Task: estimate the r²SCAN+rVV10 result for H10B2N2 (space group Pc).
Answer: K/μ 2.37, longitudinal sound velocity v_L 5.33 km s⁻¹, speed of sound (transverse waves) 2.77 km s⁻¹, mean sound speed 3.10 km s⁻¹, Debye temperature 478 K and minimum phonon thermal conductivity 1.6 W/(m K)